Simulation summary

Q: What does r²SCAN+rVV10 give for Ge(110) covered by NaInS2(10-14)?
A: The work of separation (WoS) is 0.588 J/m², the shortest interatomic distance across the interface is 2.41 angstrom and the interface dipole potential step ΔV is -0.998 eV.

Q: What does r²SCAN+rVV10 give for MnO(100) covered by CdZnTe2(001) [zincblende (100)]?
A: The work of separation (WoS) is 0.76 J/m², the shortest interatomic distance across the interface is 2.01 angstrom and the interface dipole potential step ΔV is 1.00 eV.

Q: What does r²SCAN+rVV10 give for Pnma SrV2O6(100) on P63/mmc Sc2O2S(0001)?
A: The work of separation (WoS) is 0.285 J/m², the shortest interatomic distance across the interface is 2.22 angstrom and the interface dipole potential step ΔV is 0.601 eV.

Q: What does r²SCAN+rVV10 give for R-3c Ga2O3(10-11) on P63/mmc BaNiO3(11-20)?
A: The work of separation (WoS) is 0.99 J/m², the shortest interatomic distance across the interface is 1.98 angstrom and the interface dipole potential step ΔV is 1.58 eV.

Task: estimate the r²SCAN+rVV10 result for Ir3Si4(100) covered by ScGe(010).
Answer: work of separation (WoS) 2.66 J/m², shortest interatomic distance across the interface 2.43 angstrom and V_CPD -2.05 eV

Task: estimate the r²SCAN+rVV10 result for Pa-3 PtAs2(100) on Pnma Li3PO4(101).
Answer: work of separation (WoS) 0.466 J/m², shortest interatomic distance across the interface 1.93 angstrom and interface dipole potential step ΔV 1.05 eV

Q: What does r²SCAN+rVV10 give for Cd(0001) on TiAl-ended Ti3AlN(001) (antiperovskite structure)?
A: The interfacial cleavage energy is 1.67 J/m², the adhesion work (no more than twice the surface energy of the metal) is 0.919 J/m², the Young contact angle θY is 0 ° and the interfacial distance is 2.46 angstrom.

Q: What does r²SCAN+rVV10 give for Ge2ON2(100) covered by SrCO3(001)?
A: The work of separation (WoS) is 0.619 J/m², the shortest interatomic distance across the interface is 2.41 angstrom and the interface dipole potential step ΔV is -2.59 eV.

Q: What does r²SCAN+rVV10 give for CsN3(112) covered by cubic CdS(100)?
A: The work of separation (WoS) is 0.49 J/m², the shortest interatomic distance across the interface is 2.40 angstrom and the interface dipole potential step ΔV is 1.92 eV.

Task: estimate the r²SCAN+rVV10 result for rhombohedral MoS2(0001) covered by Ge3N4(10-10).
Answer: work of separation (WoS) 0.55 J/m², shortest interatomic distance across the interface 2.42 angstrom and interface dipole potential step ΔV 0.84 eV

Q: What does r²SCAN+rVV10 give for RuP2(101) covered by Zn3P2(001)?
A: The work of separation (WoS) is 1.56 J/m², the shortest interatomic distance across the interface is 2.14 angstrom and the interface dipole potential step ΔV is -0.70 eV.

Q: What does r²SCAN+rVV10 give for CuInSe2(110) covered by LaYO3(100)?
A: The work of separation (WoS) is 1.14 J/m², the shortest interatomic distance across the interface is 1.96 angstrom and the interface dipole potential step ΔV is -0.906 eV.

Task: estimate the r²SCAN+rVV10 result for AuSn4(001) covered by Tb(10-11).
Answer: work of separation (WoS) 2.59 J/m², shortest interatomic distance across the interface 2.87 angstrom and V_CPD -1.11 eV

Q: What does r²SCAN+rVV10 give for Li3Sb(111) covered by Ta2C(0001) (remark: this method failed a lab check: work of separation)?
A: The work of separation (WoS) is 1.66 J/m².

Q: What does r²SCAN+rVV10 give for CoSi2(111) covered by WSi2(001)?
A: The work of separation (WoS) is 3.36 J/m², the shortest interatomic distance across the interface is 2.30 angstrom and the V_CPD is -0.600 eV.

Task: estimate the r²SCAN+rVV10 result for K2PtS2(011) covered by MgB2(10-10) (remark: this method failed a lab check: work of separation).
Answer: work of separation (WoS) 1.07 J/m²

Task: estimate the r²SCAN+rVV10 result for C2/c LaNbO4(22-1) on R-3m RbLuS2(0001).
Answer: work of separation (WoS) 0.226 J/m², shortest interatomic distance across the interface 2.91 angstrom and interface dipole potential step ΔV 1.29 eV

Task: estimate the r²SCAN+rVV10 result for Nb3Se4(10-10) covered by TaN(10-10) (P-6m2).
Answer: work of separation (WoS) 1.41 J/m², shortest interatomic distance across the interface 2.05 angstrom and V_CPD 1.92 eV

Task: estimate the r²SCAN+rVV10 result for CoAsS(010) covered by LaSF(001).
Answer: work of separation (WoS) 1.24 J/m², shortest interatomic distance across the interface 2.47 angstrom and interface dipole potential step ΔV -0.645 eV

Task: estimate the r²SCAN+rVV10 result for SrSb2O6(10-11) covered by RuAl(110) (remark: this method failed a lab check: work of separation).
Answer: work of separation (WoS) 2.02 J/m²

Q: What does r²SCAN+rVV10 give for Xe(100) covered by cubic TaN(100) (remark: this method failed a lab check: work of separation)?
A: The work of separation (WoS) is 0.289 J/m².

Task: estimate the r²SCAN+rVV10 result for Fm-3m CaTe(100) on P63/mmc WS2(0001).
Answer: work of separation (WoS) 0.295 J/m², shortest interatomic distance across the interface 3.49 angstrom and interface dipole potential step ΔV -0.0521 eV

Task: estimate the r²SCAN+rVV10 result for V3B2(100) covered by CuAl2(101).
Answer: work of separation (WoS) 4.07 J/m², shortest interatomic distance across the interface 2.14 angstrom and V_CPD 1.08 eV

Task: estimate the r²SCAN+rVV10 result for the NiAl(110)–BeO(10−10) (wurtzite type) interface (remark: this method failed a lab check: a work of adhesion's change between two substrates).
Answer: interfacial cleavage energy 0.67 J/m², adhesion work (no more than twice the surface energy of the metal) 0.67 J/m² and Young contact angle θY 132 °